formula	space group	case	functional	remark	result
enargite-type copper thiophosphate	-	substitutional zinc on the copper site (Zn_Cu), site 2a at 0 0.15 0	HSE06	-	(+/0) thermodynamic transition level above the valence band edge 1.90 eV; donor ionization energy (+/0) 0.34 eV; acceptor ionization energy (0/−) 1.90 eV; (0/−) thermodynamic transition level below the conduction band edge 0.34 eV
monoclinic BaSi(PO4)2	C2/m, No. 12	hydrogen in an interstitial position (H_i)	DD-RSH-CAM	-	(+/−) thermodynamic transition level above the valence band edge 6.37 eV; (+/−) thermodynamic transition level below the conduction band edge 3.54 eV
c-indium(III) oxide	-	defect pair of substitutional silicon on the indium site and an indium-site vacancy (Si_In–V_In)	HSE06	the host may rearrange around Si_In–v_In(+3); the host may rearrange around Si_In–v_In(+2)	(3+/2+) thermodynamic transition level above the valence band edge 0.32 eV; (3+/2+) thermodynamic transition level below the conduction band edge 2.28 eV
cubic rubidium hexachloroplatinate(IV)	Fm-3m, No. 225	chlorine-site vacancy (V_Cl)	r2SCAN+rVV10 with HSE06 band edges	-	(+/0) thermodynamic transition level above the valence band edge 1.09 eV; donor ionization energy (+/0) 2.06 eV; acceptor ionization energy (0/−) 2.95 eV; (0/−) thermodynamic transition level below the conduction band edge 0.21 eV
Ge4Se3S	P-1	N on S's site	r2SCAN+rVV10 with HSE06 band edges	further charges may be stable	acceptor ionization energy (0/−) 0.17 eV; (0/−) thermodynamic transition level below the conduction band edge 1.28 eV
Na3Ag3W2O6F6	R-3	Na vacancy, site 3a at 0 0 0	DD-RSH-CAM	further charges may be stable	acceptor ionization energy (0/−) 1.89 eV; (0/−) thermodynamic transition level below the conduction band edge 4.23 eV
orthorhombic ZWP	-	hydrogen in an interstitial position (H_i)	r2SCAN with HSE06 band edges	-	(+/0) thermodynamic transition level above the valence band edge 3.90 eV; donor ionization energy (+/0) 1.38 eV
triclinic ZnIn2Se2S2	P1, No. 1	substitutional lithium on the zinc site (Li_Zn)	r2SCAN+rVV10 with HSE06 band edges	further charges may be stable	acceptor ionization energy (0/−) 0.41 eV; (0/−) thermodynamic transition level below the conduction band edge 1.77 eV
monoclinic CdSbP	C2, No. 5	substitutional selenium on the phosphorus site (Se_P)	DD-RSH-CAM	-	(+/0) thermodynamic transition level above the valence band edge 0.65 eV; donor ionization energy (+/0) 0.00 eV
orthorhombic ordered Sn0.875Ge0.125O2	Immm, No. 71	germanium-site vacancy (V_Ge)	r2SCAN with HSE06 band edges	-	(4+/3+) thermodynamic transition level above the valence band edge 0.16 eV; (4+/3+) thermodynamic transition level below the conduction band edge 2.67 eV; (3−/4−) thermodynamic transition level above the valence band edge 2.63 eV; (3−/4−) thermodynamic transition level below the conduction band edge 0.21 eV
half-Heusler ScPtSb	-	substitutional carbon on the antimony site (C_Sb)	r2SCAN with HSE06 band edges	-	acceptor ionization energy (0/−) 0.02 eV; (0/−) thermodynamic transition level below the conduction band edge 0.92 eV
α-bismuth(III) oxide	-	oxygen-site vacancy (V_O), site 4e at 0.28 0.2 0.21	r2SCAN with HSE06 band edges	further charges may be stable	(2+/0) thermodynamic transition level above the valence band edge 2.12 eV; (2+/0) thermodynamic transition level below the conduction band edge 1.25 eV; (0/2−) thermodynamic transition level above the valence band edge 2.71 eV; (0/2−) thermodynamic transition level below the conduction band edge 0.66 eV
chalcopyrite CuBSe2	-	selenium-site vacancy (V_Se)	r2SCAN with HSE06 band edges	further charges may be stable	(2+/0) thermodynamic transition level above the valence band edge 0.03 eV; (2+/0) thermodynamic transition level below the conduction band edge 2.36 eV; acceptor ionization energy (0/−) 1.05 eV; (0/−) thermodynamic transition level below the conduction band edge 1.34 eV
orthorhombic Y3O4Br	Cmcm, No. 63	oxygen-site vacancy (V_O), site 4c at 0 0.57 0.25	DD-RSH-CAM	-	(2+/+) thermodynamic transition level above the valence band edge 4.02 eV; (2+/+) thermodynamic transition level below the conduction band edge 3.17 eV; (+/0) thermodynamic transition level above the valence band edge 5.14 eV; donor ionization energy (+/0) 2.05 eV; acceptor ionization energy (0/−) 6.84 eV; (0/−) thermodynamic transition level below the conduction band edge 0.34 eV
rhombohedral BTO	-	chromium in an interstitial position (Cr_i)	DD-RSH-CAM	-	(3+/2+) thermodynamic transition level above the valence band edge 2.08 eV; (3+/2+) thermodynamic transition level below the conduction band edge 3.14 eV
cubic scandium mononitride	-	substitutional zinc on the scandium site (Zn_Sc)	HSE06	-	acceptor ionization energy (0/−) 0.00 eV; (0/−) thermodynamic transition level below the conduction band edge 0.92 eV
alpha-aluminum oxide	-	defect pair of substitutional fluorine on the oxygen site and hydrogen in an interstitial position (F_O–H_i)	r2SCAN	-	(2+/0) thermodynamic transition level above the valence band edge 4.06 eV; (0/2−) thermodynamic transition level above the valence band edge 6.98 eV
tetragonal STO	P4mm, No. 99	hydrogen in an interstitial position (H_i)	r2SCAN with HSE06 band edges	By its imaginary polar vibration the perfect crystal would distort at 0 K, and these numbers are for the undistorted form	(+/0) thermodynamic transition level above the valence band edge 3.36 eV; donor ionization energy (+/0) 0.00 eV
orthorhombic KNa2BO3	Pmmn, No. 59	substitutional beryllium on the boron site (Be_B)	HSE06	further charges may be stable	acceptor ionization energy (0/−) 1.44 eV; (0/−) thermodynamic transition level below the conduction band edge 3.23 eV
rhombohedral Ba3Al3As5	R-3c, No. 167	barium-site vacancy (V_Ba), site 12c at 0 0 0.1	r2SCAN+rVV10 with HSE06 band edges	-	acceptor ionization energy (0/−) 0.07 eV; (0/−) thermodynamic transition level below the conduction band edge 1.88 eV; (−/2−) thermodynamic transition level above the valence band edge 0.31 eV; (−/2−) thermodynamic transition level below the conduction band edge 1.64 eV
cubic ordered Hg0.25Cd0.75Se	P-43m, No. 215	substitutional lithium on the mercury site (Li_Hg)	DD-RSH-CAM	further charges may be stable	(+/−) thermodynamic transition level above the valence band edge 0.22 eV; (+/−) thermodynamic transition level below the conduction band edge 1.22 eV
3C-SiC	F-43m	Al on Si's site next to Al on Si's site	r2SCAN	-	acceptor ionization energy (0/−) 0.12 eV; (−/2−) thermodynamic transition level above the valence band edge 0.63 eV
rhombohedral TlDySe2	R-3m, No. 166	dysprosium-on-thallium antisite (Dy_Tl)	r2SCAN+rVV10 with HSE06 band edges	further charges may be stable; 4f levels left out	(2+/+) thermodynamic transition level above the valence band edge 1.34 eV; (2+/+) thermodynamic transition level below the conduction band edge 0.36 eV; (+/0) thermodynamic transition level above the valence band edge 1.53 eV; donor ionization energy (+/0) 0.17 eV
chalcopyrite copper indium sulfide	-	copper self-interstitial (Cu_i)	HSE06	-	(+/0) thermodynamic transition level above the valence band edge 1.18 eV; donor ionization energy (+/0) 0.01 eV
anosovite-type tantalum(V) nitride	-	hydrogen in an interstitial position (H_i)	r2SCAN with HSE06 band edges	-	(+/0) thermodynamic transition level above the valence band edge 2.23 eV; donor ionization energy (+/0) 0.00 eV
monoclinic Sn2TeSe6	C2/m, No. 12	substitutional aluminum on the tin site (Al_Sn)	r2SCAN+rVV10 with HSE06 band edges	-	acceptor ionization energy (0/−) 0.01 eV; (0/−) thermodynamic transition level below the conduction band edge 0.58 eV
cubic Na8GeAs4	Fd-3m, No. 227	substitutional aluminum on the germanium site (Al_Ge)	r2SCAN with HSE06 band edges	further charges may be stable	acceptor ionization energy (0/−) 0.66 eV; (0/−) thermodynamic transition level below the conduction band edge 0.05 eV
trigonal yttrium trifluoride	P-3c1, No. 165	substitutional zirconium on the yttrium site (Zr_Y)	r2SCAN with HSE06 band edges	-	(+/0) thermodynamic transition level above the valence band edge 7.18 eV; donor ionization energy (+/0) 2.84 eV; acceptor ionization energy (0/−) 8.47 eV; (0/−) thermodynamic transition level below the conduction band edge 1.55 eV; (−/2−) thermodynamic transition level above the valence band edge 8.77 eV; (−/2−) thermodynamic transition level below the conduction band edge 1.25 eV
monoclinic GaAlTe3	Cc, No. 9	tellurium-on-gallium antisite (Te_Ga)	HSE06	further charges may be stable	(3+/+) thermodynamic transition level above the valence band edge 0.10 eV; (3+/+) thermodynamic transition level below the conduction band edge 1.30 eV; (+/0) thermodynamic transition level above the valence band edge 0.44 eV; donor ionization energy (+/0) 0.97 eV; acceptor ionization energy (0/−) 0.51 eV; (0/−) thermodynamic transition level below the conduction band edge 0.89 eV
HfSiO4	I41/amd	P on Si's site next to Y on Hf's site	PBE0	some electrons of P_Si–Y_Hf(-4) may be the host's own; P_Si–Y_Hf(-4) may not be converged	(2−/4−) thermodynamic transition level above the valence band edge 7.20 eV
Sr2Bi2O7	Imma	Cl on O's site, site 8h at 0 0.09 0.27	HSE06	further charges may be stable	(+/0) thermodynamic transition level above the valence band edge 1.66 eV; donor ionization energy (+/0) 0.01 eV
AuAsO4	C2/c	interstitial As	r2SCAN with HSE06 band edges	further charges may be stable	(3+/+) thermodynamic transition level above the valence band edge 0.33 eV; (3+/+) thermodynamic transition level below the conduction band edge 3.39 eV